cubic perovskite barium titanium oxide by PBE+U -> cell volume 65.55 Å³, number of formula units Z 1, volume per atom 13.11 Å³
Pr₂MgGeO₆ (space group R3̄) by HSE -> cell volume (hexagonal axes) 345.0 Å³, number of formula units Z 3
tenorite (copper monoxide) by HSE -> cell volume 86.72 Å³, number of atoms in the cell 8
tantalum disulphide (space group P6̄c2) by optB88-vdW -> cell volume (42 atoms) 858.9 Å³, volume per atom 20.45 Å³
Rh₂Sn (space group Pnma) by r²SCAN -> cell volume (Z = 4) 188.8 Å³, volume per atom 15.73 Å³
GeSi3O8 (space group Cmmm) by GGA-PBEsol -> cell volume 197.7 Å³, number of formula units Z 2
zinc-blende gallium monophosphide (space group F4̄3m) by LDA -> cell volume 157.7 Å³, number of atoms in the cell 8, volume per atom 19.71 Å³
In₂Al₅As₄Bi₃ (space group R3m) by GGA-PBEsol -> cell volume (hexagonal axes, Z = 3) 1177 Å³
NaAgGeO₃ (space group Pmm2) by MACE-MPA-0 (machine-learned potential) -> cell volume 179.2 Å³, number of formula units Z 2, volume per atom 14.93 Å³
ZrTa₃C₂ (space group C2/m) by r²SCAN -> cell volume 348.4 Å³, number of atoms in the cell 24
Rb₂AgAlI₆ (space group Fm3̄m) by GGA-PBEsol -> cell volume 1483 Å³, number of atoms in the cell 40
SrYAu₂Zn₂ (space group C2/m) by r²SCAN -> cell volume 274.8 Å³, number of atoms in the cell 12
C₄H₄Cl₂HgN₂O (space group P2₁/c) by PET-OMat-S+D3(BJ) (machine-learned potential) -> cell volume 754.9 Å³, number of atoms in the cell 56
Ru3Mo3Ni2 (space group P4mm) by MS0 -> cell volume (Z = 1) 107.6 Å³, volume per atom 13.45 Å³
Zr₄NO (space group P4̄2₁m) by MACE-MPA-0 (machine-learned potential) -> cell volume (Z = 2) 195.8 Å³
GeSi₃ (space group I4̄2d) by MACE-MPA-0 (machine-learned potential) -> cell volume 337.5 Å³, number of atoms in the cell 16
wurtzite aluminium arsenide (space group P6₃mc) by GFN1-xTB (tight binding) -> cell volume (4 atoms) 86.76 Å³
hafnium germanate (space group F4̄3m) by GGA-PBE (remark: doubtful) -> cell volume (24 atoms) 616.3 Å³, volume per atom 25.68 Å³
Rb₃NbTe₄ (space group Cmc2₁) by r2SCAN+rVV10 -> cell volume 1347 Å³, number of formula units Z 4, volume per atom 42.08 Å³
K₂AgInCl₆ (space group Fm3̄m) by revPBE+D3(BJ) -> cell volume 1117 Å³, number of formula units Z 4, volume per atom 27.92 Å³
MgLa3O (space group Pm-3m) by WC -> cell volume (5 atoms) 129.3 Å³
RhSbSe₃ (space group Pnma) by r²SCAN -> cell volume 462.6 Å³, number of formula units Z 4
Lu2S2Te (space group Immm) by r²SCAN -> cell volume 282.6 Å³, number of formula units Z 2, volume per atom 28.26 Å³
W₂TiSe₄Te₂ (space group P3m1) by rVV10 -> cell volume (9 atoms) 216.0 Å³, volume per atom 24.00 Å³
Bi₂TeSe (space group P3m1) by MACE-MPA-0+D3(BJ) (machine-learned potential) -> cell volume 380.0 Å³, number of atoms in the cell 12
Zr2TiRh (space group P4/mmm) by HSE -> cell volume (4 atoms) 74.85 Å³
hexagonal-diamond germanium by GGA-PBEsol -> cell volume 91.06 Å³, number of atoms in the cell 4
BiNb₃Te₃ (space group P6₃/m) by r2SCAN+rVV10 -> cell volume (Z = 2) 368.9 Å³
Ta₃Nb₂CN₄ (space group P6̄m2) by GGA-PBEsol -> cell volume (Z = 1) 107.5 Å³, volume per atom 10.75 Å³
Ag₂GeTeS₂ (space group Cc) by r2SCAN+rVV10 -> cell volume 574.1 Å³, number of atoms in the cell 24, volume per atom 23.92 Å³
rock-salt ZnO (space group Fm-3m) by TPSS -> cell volume 79.22 Å³, number of atoms in the cell 8
Sn₂GeSi₅ (space group P4̄2m) by r²SCAN -> cell volume 190.4 Å³, number of atoms in the cell 8, volume per atom 23.81 Å³